formula & space group & measured & functional & C$_{V}$,m at 50 K [J/(mol K)] & C$_{V}$,m at 100 K [J/(mol K)] & C$_{V}$,m at 200 K [J/(mol K)] & C$_{V}$,m at 298 K [J/(mol K)] & C$_{V}$,m at 600 K [J/(mol K)] & C$_{V}$,m at 1000 K [J/(mol K)] \\
\hline
olivine MnFeSiO$_{4}$ & - & - & r2SCAN+U & 16.8 & 51.8 & 100.1 & 126.0 & 157.5 & 168.0 \\
Ta$_{2}$Co$_{2}$GaSb & I$\bar{4}$2d & - & r²SCAN & 30.0 & 82.8 & 126.0 & 138.0 & 146.4 & 148.8 \\
RbLaF4 & Pnma & - & r²SCAN & 34.2 & 80.4 & 123.0 & 136.2 & 146.4 & 148.2 \\
Sr$_{6}$Te$_{5}$Se & C2/m & - & r2SCAN+rVV10 & 157 & 250 & 286 & 293 & 298 & 299 \\
AgCuVO$_{4}$ & I$\bar{4}$ & - & r²SCAN & 38.5 & 73.5 & 114.1 & 136.5 & 161.7 & 169.4 \\
NiPS$_{4}$ & P$\bar{1}$ & - & r2SCAN+rVV10 & 37.2 & 68.4 & 108.0 & 126.0 & 142.8 & 147.0 \\
brownmillerite Sr2In2O5 & Ima2 & - & r²SCAN & 43.2 & 100.8 & 162.0 & 189.0 & 214.2 & 220.5 \\
MgHgSe2 & P-4m2 & - & r2SCAN+rVV10 & 41.2 & 68.0 & 88.4 & 94.4 & 98.4 & 99.2 \\
La$_{4}$Ce$_{3}$YN$_{8}$ & R$\bar{3}$m & - & r²SCAN & 82 & 210 & 326 & 363 & 389 & 395 \\
AgRhSnS$_{4}$ & Imma & - & r²SCAN & 38.5 & 86.1 & 138.6 & 156.8 & 170.1 & 172.9 \\
Si$_{2}$SeS$_{3}$ & Cm & - & r2SCAN+rVV10 & 36.6 & 66.6 & 104.4 & 123.6 & 142.2 & 147.0 \\
NaBa$_{3}$TaS$_{6}$ & R$\bar{3}$c & - & r2SCAN+rVV10 & 87 & 174 & 239 & 257 & 270 & 273 \\
LiH$_{2}$C$_{5}$O$_{4}$ & P$\bar{1}$ & - & r²SCAN & 25 & 54 & 100 & 137 & 210 & 253 \\
zinc-blende BP & F-43m & heat capacity 29.6 J/(mol K) (300 K) & r²SCAN & 0.6 & 5.6 & 18.6 & 28.8 & 42.6 & 47.0 \\
Ni$_{4}$Ta$_{2}$O$_{9}$ & P$\bar{3}$c1 & - & r2SCAN+U & 36 & 112 & 228 & 288 & 348 & 364 \\
KCa(CO3)F & P-6m2 & - & r²SCAN & 31.5 & 76.3 & 110.6 & 126.7 & 152.6 & 164.5 \\